DD-RSH-CAM gives interstitial Sc in YSc3O6 (space group P21/m) a transition level ε(3+/2+) measured from the VBM of 4.71 eV and a transition level ε(3+/2+) measured down from the CBM of 0.71 eV.
PBEsol+DMFT predicts that Pd<sub>3</sub>Zn (space group Fm-3m) has a largest screened d-shell local moment in the paramagnetic phase of 0.040 Bohr magnetons, a highest instantaneous on-site magnetic moment of the d electrons of 0.570 Bohr magnetons and a m*/m<sub>band</sub> of 1.024.
DFT (r2SCAN) gives La<sub>2</sub>GeTe (space group R-3m) a calculated band gap E<sub>g</sub> of 0.0 eV.
r2SCAN with HSE06 band edges predicts that Sb replacing Sn (Sb<sub>Sn</sub>) in Mg<sub>2</sub>SnGeP<sub>4</sub> (space group I-4) (in the growth regime where the defect forms most readily) has a formation energy ΔE<sub>f</sub> with the Fermi level at the center of the bandgap of 1.08 eV.
r2SCAN+U shifted to the HSE06 gap gives CaMoO<sub>3</sub> (space group C2/c) a static index of refraction (electronic only) of 2.65, an electronic dielectric constant of 7.00, a birefringence in the long-wavelength limit of 0.287, a refractive-index anisotropy at 589 nm of 0.754 and a direct absorption onset at α = 1 μm⁻¹ of 1.44 eV.
DFT (r2SCAN) gives TaNbWMn (space group F-43m) an ε<sub>1</sub> at 633 nm of 9.8 and an imaginary part of the dielectric function at 633 nm of 26.
DFT (r2SCAN) gives VAu<sub>2</sub> (space group Immm) an imaginary part of the interband dielectric function at 3 eV of 19 and an imaginary part of the interband dielectric function at 5 eV of 9.6.
DFT (r2SCAN) predicts that LaMoPO (space group P4/nmm) has an imaginary part of the interband dielectric function at 0.5 eV of 6.0, an imaginary part of the interband dielectric function at 0.75 eV of 4.7, an imaginary part of the interband dielectric function at 1 eV of 5.4, an imaginary part of the interband dielectric function at 1.25 eV of 5.8, an imaginary part of the interband dielectric function at 1.5 eV of 7.1 and an imaginary part of the interband dielectric function at 2 eV of 16.
r2SCAN+U predicts that RbTl<sub>2</sub>MoF<sub>6</sub> (space group P2<sub>1</sub>/c) has an electron DOS effective mass of 0.45 mₑ, a CB effective density of states at room temperature of 7.6e+18 cm⁻³, a separation between the lowest conduction band and the next one of the same spin of 0.00 eV, an energy of the opposite-spin conduction band minimum above the CBM of 0.09 eV, an effective mass (holes) of 27 mₑ and a valence-band density-of-states effective mass of 15 mₑ.
hybrid DFT (HSE06) gives Sb<sub>12</sub>SiO<sub>20</sub> (space group I23) a total magnetic moment per atom of 0.0 μ_B/atom.
hybrid DFT (HSE06) predicts that CsFeVSe<sub>3</sub> (space group P2<sub>1</sub>/m) has a calculated direct gap E<sub>g</sub>^dir of 1.01 eV.
r2SCAN+rVV10 predicts that a film of hexagonal Co(0001) on cubic C(111), lattice match 2 has a shortest distance across the interface of 2.03 Å.
r2SCAN + spin-orbit coupling predicts that p-type carriers in Ca(SCN)<sub>2</sub>·2H<sub>2</sub>O (space group Pnma) has a (S²σ/τ)_max at room temperature of 20 ×10¹⁰ W/(m K² s), a (S²σ/τ)_max at T = 600 K of 35 ×10¹⁰ W/(m K² s) and a (S²σ/τ)_max at T = 900 K of 44 ×10¹⁰ W/(m K² s).
r2SCAN+rVV10 predicts that K<sub>2</sub>ZrSe<sub>3</sub> (space group Cmcm) has a first-neighbor distance r(Zr–Se) of 2.46 Å and a first-neighbor distance r(K–Se) of 3.28 Å.
DFT (r2SCAN) gives BaZr(BO3)2 (space group R-3c) a main component V<sub>zz</sub> of the EFG tensor at Ba of 1.28 ×10²¹ V/m², an EFG asymmetry (Ba) of 0.00, an unsigned quadrupole coupling constant (QCC) of Ba of 7.31 MHz, a highest zero-field quadrupole resonance frequency of the Ba nuclei of 3.66 MHz, a main component V<sub>zz</sub> of the EFG tensor at Zr of -0.71 ×10²¹ V/m² and an EFG asymmetry (Zr) of 0.00.
r2SCAN+rVV10 gives TaCu<sub>3</sub>Po<sub>2</sub>Se<sub>2</sub> (space group Cmm2) a hole effective mass along [100] of 0.27 mₑ, a c-axis hole mass m<sub>h</sub>,c of 0.50 mₑ and a hole effective mass along [010] of 0.75 mₑ.